Computed values

- Ba2CoMnAl2F14 in C2/c: r2SCAN+U elastic stiffness C44 29.2 GPa, elastic stiffness C55 30.1 GPa, elastic stiffness C66 31.2 GPa, elastic stiffness C15 -6.5 GPa, elastic stiffness C25 -3.0 GPa, elastic stiffness C35 4.9 GPa
- InV4C2Sb in P-6m2: DFT (r2SCAN) phonon-limited basal-plane resistivity at room temperature 39.77 μΩ-cm, phonon-limited resistivity along the c axis at room temperature 131.5 μΩ-cm, dimensionless electron–phonon coupling λel-ph 0.535, mean free path le of conduction electrons at room temperature 2.839 nm
- C16H13NO6W in P-1: r2SCAN+rVV10 average N Bader charge -1.26 e, average H Bader charge 0.06 e, average W Bader charge 1.65 e, average C Bader charge 0.37 e, average O Bader charge -1.18 e
- SnCdCu2TeSe3 in Cm, for T = 300 K: r2SCAN+rVV10 size of cubic forces relative to harmonic forces in per cent for classical thermal motion 23, 100 × τ_4ph⁻¹/τ_total⁻¹ for heat-carrying modes 18, wave-like tunneling share of κL in percent 3
- MnSmCsSe3 in Cmcm, for T = 600 K: r2SCAN+rVV10 lattice contribution to the thermal conductivity parallel to a 1.1 W/mK, lattice contribution to the b-axis thermal conductivity 0.33 W/mK, c-axis phonon thermal conductivity kph 0.66 W/mK
- C4H8B8N2 in C2/c: r2SCAN+rVV10 nearest-neighbour bond length d(C–N) 1.15 angstrom, nearest-neighbour bond length d(H–B) 1.18 angstrom, closest C–C contact distance 1.42 angstrom
- YNiSb in F-43m, -1.2% biaxial strain in the (001) plane: DFT (PBEsol) theoretical density 7.391 g/cm3, average nearest-neighbor distance ⟨dNN⟩ 2.699 angstrom, shortest Y–X distance (X in the first shell) 2.699 angstrom, d_max from Y to its first coordination shell 2.699 angstrom, out-of-plane strain normal to (001) 0.578 %
- AuBiS2 in P1: r2SCAN+rVV10 energy above the convex hull 99 meV atom⁻¹, cohesive energy of the solid 3.34 eV atom⁻¹, theoretical density 7.53 g/cm3, formation energy with SOC -0.130 eV atom⁻¹
- C4H17N8O4PS2 in P-1: r2SCAN+rVV10 O 2p electron count per atom (filled states) 5.0, occupied O 2p band centre relative to the VBM -3.12 eV, N 2p electron count per atom (filled states) 3.8, occupied N 2p band centre relative to the VBM -5.75 eV, S 3p electron count per atom (filled states) 4.4, occupied S 3p band centre relative to the VBM -1.29 eV
- rhombohedral GaF3, CB electrons: HSE06 + spin-orbit coupling 300 K Seebeck coefficient when doped to 1e+18 carriers per cubic centimeter -405 μV/K, 300 K Seebeck coefficient when doped to 1e+19 carriers per cubic centimeter -214 μV/K, 300 K Seebeck coefficient when doped to 1e+20 carriers per cubic centimeter -69 μV/K
- half-Heusler BiPdY: HSE06 + spin-orbit coupling 300 K intrinsic carrier concentration 2e+18 per cm³, 600 K intrinsic carrier concentration 1.5e+19 per cm³, 900 K intrinsic carrier concentration 3.9e+19 per cm³
- KNa2Sb in R3m: WC (remark: doubtful: it includes the strain energy of another functional's geometry) ΔEf -0.39 eV atom⁻¹
- Ir deposited on InGaAs2(001): r2SCAN with HSE06 band edges (remark: this method failed a lab check: a barrier's change between two contacts on one III–V crystal; this method failed a lab check: a barrier's change between two nitrides or other such compounds on Si or Ge) n-type SBH -0.23 eV, p-type SBH 0.75 eV
- SrMgGa2Si in Imm2: DFT (r2SCAN) abs(CQ) for Mg 5.26 MHz, highest nuclear quadrupole resonance frequency of magnesium 1.57 MHz, main component Vzz of the EFG tensor at Si -4.86 ×10²¹ V/m², Si quadrupolar asymmetry parameter ηQ 0.35
- TiZr2Se6 in C2/m: r2SCAN + spin-orbit coupling (remark: The undoped crystal's own electrons and holes change the coefficient by 10 μV/K or more up to 10¹⁹ per cm³ at 300 K, up to 10²⁰ at 600 K and up to 10²⁰ at 900 K, and the second set's often at heavier doping and lower temperature too. Those values hang on the gap, and on giving electrons and holes the same relaxation time. r2SCAN usually makes a gap too narrow. HSE06 gives these bands a gap of 0.47 eV) intrinsic Seebeck coefficient at room temperature 74 μV/K, intrinsic Seebeck coefficient at 600 K 51 μV/K, intrinsic Seebeck coefficient at 900 K 48 μV/K
- (21-30) MgCsBr3 surface in P63/mmc, top layer a half layer of Br, then Br (out of CsBr), Cs (out of CsBr), a half layer of Br and 2 Mg, from the bulk band edges: hybrid DFT (HSE06) VBM depth below vacuum 7.24 eV